We ran r2SCAN+rVV10 on C12H16N6Zn (Fddd) and found that its ΔE(VB1–VB2) is 0.00 eV.
When Y2TbRb3S6 (C2/m) is calculated with r2SCAN+rVV10, the ΔE(VB1–VB2) is 0.00 eV.
When Sn2CaI6 (R-3m) is calculated with r2SCAN+rVV10, the ΔE(VB1–VB2) is 0.02 eV.
When AlLa9Ge3S21 (R3) is calculated with r2SCAN, the ΔE(VB1–VB2) is 0.01 eV.
When Mo3WTe2Se6 (P-6m2) is calculated with r2SCAN+rVV10, the ΔE(VB1–VB2) is 1.09 eV.
When AlBe2LiTe4 (I-42m) is calculated with r2SCAN+rVV10, the ΔE(VB1–VB2) is 0.00 eV.
When Tm2GeAt2 (P-3m1) is calculated with r2SCAN+rVV10, the ΔE(VB1–VB2) is 0.00 eV.
When Cd2RbCsSb2 (P-3m1) is calculated with r2SCAN+rVV10, the ΔE(VB1–VB2) is 0.00 eV.
We ran r2SCAN+rVV10 on IBr (iodine monobromide) (Cmcm) and found that its ΔE(VB1–VB2) is 0.00 eV.
When GaSrBrCl2 (P2_1/m) is calculated with r2SCAN+rVV10, the ΔE(VB1–VB2) is 0.39 eV.
When Cs2SrHgF6 (Fm-3m) is calculated with r2SCAN, the ΔE(VB1–VB2) is 0.00 eV.
When NbTl2LiS4 (Fddd) is calculated with r2SCAN+rVV10, the ΔE(VB1–VB2) is 0.14 eV.